Calculated properties

## In5Al (P4/mmm)
r2SCAN meta-GGA results
plasma frequency: 9.35 eV
rms Fermi velocity: 13.8 ×10⁵ m/s
resistivity times mean free path: 8.18 ×10⁻¹⁶ Ω m²
lowest plasma frequency: 8.80 eV
highest plasma frequency: 9.61 eV
resistivity times mean free path along best axis: 7.80 ×10⁻¹⁶ Ω m²

## Ba2NiCuAs2 (P-6m2)
r2SCAN meta-GGA results
plasma frequency: 2.89 eV
rms Fermi velocity: 4.32 ×10⁵ m/s
resistivity times mean free path: 29.8 ×10⁻¹⁶ Ω m²
lowest plasma frequency: 0.25 eV
highest plasma frequency: 3.54 eV
resistivity times mean free path along best axis: 20.0 ×10⁻¹⁶ Ω m²

## TiMnAu4 (P4/mmm)
r2SCAN meta-GGA results
plasma frequency: 4.00 eV
rms Fermi velocity: 4.91 ×10⁵ m/s
resistivity times mean free path: 17.3 ×10⁻¹⁶ Ω m²
lowest plasma frequency: 3.75 eV
highest plasma frequency: 4.12 eV
resistivity times mean free path along best axis: 15.9 ×10⁻¹⁶ Ω m²

## Sc4PdAg2Al (R-3m)
r2SCAN meta-GGA results
plasma frequency: 4.05 eV
rms Fermi velocity: 4.06 ×10⁵ m/s
resistivity times mean free path: 12.9 ×10⁻¹⁶ Ω m²
lowest plasma frequency: 3.50 eV
highest plasma frequency: 4.30 eV
resistivity times mean free path along best axis: 11.6 ×10⁻¹⁶ Ω m²

## MgPd4Sb2 (P4/mmm)
r2SCAN meta-GGA results
plasma frequency: 6.38 eV
rms Fermi velocity: 7.92 ×10⁵ m/s
resistivity times mean free path: 9.75 ×10⁻¹⁶ Ω m²
lowest plasma frequency: 6.26 eV
highest plasma frequency: 6.44 eV
resistivity times mean free path along best axis: 9.57 ×10⁻¹⁶ Ω m²

## Mg2Zn6Ga (P-3m1)
r2SCAN meta-GGA results
plasma frequency: 5.83 eV
rms Fermi velocity: 9.82 ×10⁵ m/s
resistivity times mean free path: 15.1 ×10⁻¹⁶ Ω m²
lowest plasma frequency: 5.43 eV
highest plasma frequency: 6.56 eV
resistivity times mean free path along best axis: 13.0 ×10⁻¹⁶ Ω m²

## Ag2CuGeSe4 (I-4)
r2SCAN meta-GGA results
plasma frequency: 2.35 eV
rms Fermi velocity: 2.45 ×10⁵ m/s
resistivity times mean free path: 25.2 ×10⁻¹⁶ Ω m²
lowest plasma frequency: 2.24 eV
highest plasma frequency: 2.40 eV
resistivity times mean free path along best axis: 23.4 ×10⁻¹⁶ Ω m²

## Gd2Cu2Cd (P4/mbm)
r2SCAN meta-GGA results
plasma frequency: 3.64 eV
rms Fermi velocity: 3.88 ×10⁵ m/s
resistivity times mean free path: 16.1 ×10⁻¹⁶ Ω m²
lowest plasma frequency: 3.45 eV
highest plasma frequency: 4.00 eV
resistivity times mean free path along best axis: 11.9 ×10⁻¹⁶ Ω m²

## La2Cu2SnSi (P-6m2)
r2SCAN meta-GGA results
plasma frequency: 2.19 eV
rms Fermi velocity: 3.33 ×10⁵ m/s
resistivity times mean free path: 40.8 ×10⁻¹⁶ Ω m²
lowest plasma frequency: 0.70 eV
highest plasma frequency: 2.64 eV
resistivity times mean free path along best axis: 29.1 ×10⁻¹⁶ Ω m²

## Pt2GaSn (Pnma)
r2SCAN meta-GGA results
plasma frequency: 5.50 eV
rms Fermi velocity: 7.85 ×10⁵ m/s
resistivity times mean free path: 13.9 ×10⁻¹⁶ Ω m²
lowest plasma frequency: 5.06 eV
highest plasma frequency: 5.81 eV
resistivity times mean free path along best axis: 12.0 ×10⁻¹⁶ Ω m²

## W3B2 (Immm)
r2SCAN meta-GGA results
plasma frequency: 4.78 eV
rms Fermi velocity: 5.31 ×10⁵ m/s
resistivity times mean free path: 12.1 ×10⁻¹⁶ Ω m²
lowest plasma frequency: 4.22 eV
highest plasma frequency: 5.42 eV
resistivity times mean free path along best axis: 9.56 ×10⁻¹⁶ Ω m²

## AgZn6Ga8 (R-3)
r2SCAN meta-GGA results
plasma frequency: 6.29 eV
rms Fermi velocity: 8.93 ×10⁵ m/s
resistivity times mean free path: 11.9 ×10⁻¹⁶ Ω m²
lowest plasma frequency: 6.23 eV
highest plasma frequency: 6.41 eV
resistivity times mean free path along best axis: 11.6 ×10⁻¹⁶ Ω m²